Computed values

formula & space group & case & theory & remark & result \\
\hline
cubic Ca₃AsBr₃ & Pm-3m & - & r2SCAN+rVV10 & - & bulk over shear modulus 1.50; longitudinal sound speed 4.61 km/s; transverse sound speed 2.74 km/s; mean sound speed 3.03 km/s; Debye temperature 293 K; minimum lattice thermal conductivity 0.59 W/(m K) \\
tetragonal La₉InSn₂ & P4/mmm & - & DFT-r2SCAN & - & formation energy -0.5 eV/atom \\
orthorhombic Y₃SnN & Cmcm & - & DFT-r2SCAN & - & net magnetic moment 0.0 μB/atom \\
Cu2ZnSiTe3S & Cm & - & DFT-r2SCAN & - & energy above hull 48 meV/atom; cohesive energy 3.27 eV/atom; density 5.46 g/cm³; formation energy with spin-orbit coupling -0.300 eV/atom \\
hexagonal Hf₄SiC₂As & P-6m2 & - & DFT-r2SCAN & - & resistivity times mean free path along worst axis 45.5 ×10⁻¹⁶ Ω m² \\
Fm-3m CaF2(111) on R-3m RbDyO2(10-14) & - & - & r2SCAN+rVV10 with HSE06 band edges & 4f levels left out & valence offset (film less substrate) -3.58 eV; conduction offset (film less substrate) 0.872 eV \\
tetragonal Fr₂MoOBr₅ & I4mm & - & DFT-r2SCAN & - & formation energy -1.6 eV/atom \\
CoV2S6 & C2/m & - & rVV10 & - & lowest optical phonon at the zone centre (negative if imaginary) -87.05 cm⁻¹ \\
PbCdZnF6 & P-31c & - & r2SCAN shifted to the HSE06 gap & - & onset of direct absorption at 1 per μm 5.66 eV; calculated onset above band gap 0.49 eV; onset of direct absorption at 10 per μm 6.01 eV; direct absorption at 589 nm 0.00 per μm; efficiency of an ideal solar cell 0.5 μm thick by direct absorption 0.0 % \\
cubic Ca₃Fe₄Si₄ & I-43m & - & DFT-r2SCAN & - & states at the Fermi level 0.71 per eV per atom \\
YAgAl4Ge2 & R-3m & - & DFT-r2SCAN & - & electrons per atom (filled shells, Y 4d) 2.0; band centre from the Fermi level (filled shells, Y 4d) -3.08 eV; electrons per atom (filled shells, Ag 4d) 9.6; band centre from the Fermi level (filled shells, Ag 4d) -7.06 eV; electrons per atom (filled shells, Al 3p) 2.1; band centre from the Fermi level (filled shells, Al 3p) -4.35 eV \\
sulvanite-type copper vanadium selenide & - & native copper interstitial, under the most favorable growth conditions for the defect & r2SCAN with HSE06 band edges & - & formation energy with Fermi level in mid gap 0.86 eV \\
monoclinic SnGe(PO₄)₂ & C2/m & conduction electrons & r2SCAN+SOC & - & Seebeck coefficient at 900 K (doping 1e+18 per cm³) -741 μV/K; Seebeck coefficient at 900 K (doping 1e+19 per cm³) -543 μV/K; Seebeck coefficient at 900 K (doping 1e+20 per cm³) -350 μV/K; Seebeck coefficient at 900 K (doping 1e+21 per cm³) -174 μV/K \\
tetragonal calcium selenogallate & I422 & gallium on the selenium site & r2SCAN+rVV10 with HSE06 band edges & further charges may be stable & unpaired electrons (charge +3) 0.00; unpaired electrons (charge +2) 1; unpaired electrons (charge +1) 0.00; unpaired electrons (charge 0) 1; unpaired electrons (charge -1) 0.00 \\
cubic CdS (100)/cubic CuI (100) heterojunction, fit 2 & - & - & r2SCAN+rVV10 with HSE06 band edges & - & valence offset (film less substrate) -1.56 eV; conduction offset (film less substrate) -2.00 eV \\
orthorhombic RbLiLa₂Se₄ & Cmcm & 600 K & r2SCAN+rVV10 & - & cubic forces at classical thermal displacements percent of harmonic 29; four phonon percent of heat carrying phonons scattering 22; tunnelling percent of conductivity 17 \\
orthorhombic hafnia & Pmn2₁ & - & HLE17 & doubtful & mean electron effective mass 1.37 m_e \\
hexagonal Sc₂SbTe & P6₃/mmc & - & Eliashberg theory (on r2SCAN's linear response, with PBEsol's spin-orbit correction) & - & thermodynamic critical field at 0 K 0 mT \\
orthorhombic BaMgAg₂ & Pmmn & - & DFT-r2SCAN & - & nearest neighbours (Mg–Ag) 2.82 Å; nearest neighbours (Ba–Ag) 3.37 Å \\
cobalt hureaulite (Co₅(HPO₄)₂(PO₄)₂·4H₂O) & - & - & DFT-HSE06 & - & calculated band gap 4.8 eV \\
monoclinic Cs₃BP₂ & C2/c & 300 K & r2SCAN+rVV10 & - & cubic forces at classical thermal displacements percent of harmonic 23 \\
cubic ordered In₁.₅Ga₀.₅O₃ & Ia-3 & magnesium atom occupying a gallium lattice site & DFT-HSE06 & further charges may be stable & transition level above valence band (+1/0) 0.26 eV; transition level below conduction band (+1/0) 2.48 eV; transition level above valence band (0/-1) 0.53 eV; transition level below conduction band (0/-1) 2.22 eV \\
tetragonal Ca₂Pt₃AgGe₄ & P-4m2 & - & DFT-r2SCAN & - & field gradient Vzz (Ca) 0.83 ×10²¹ V/m²; field gradient's asymmetry (Ca) 0.60; quadrupole coupling size (Ca) 0.817 MHz; highest NQR line (Ca) 0.168 MHz; field gradient Vzz (Ag) 4.13 ×10²¹ V/m²; field gradient's asymmetry (Ag) 0.00 \\
triclinic BaCaBiAmO₆ & P-1 & - & DFT-r2SCAN & - & electrons per atom (filled shells, Ba 5p) 5.9; band centre from the valence band top (filled shells, Ba 5p) -11.34 eV; electrons per atom (filled shells, Bi 6s) 1.7; band centre from the valence band top (filled shells, Bi 6s) -8.43 eV; electrons per atom (filled shells, Bi 6p) 1.3; band centre from the valence band top (filled shells, Bi 6p) -4.22 eV \\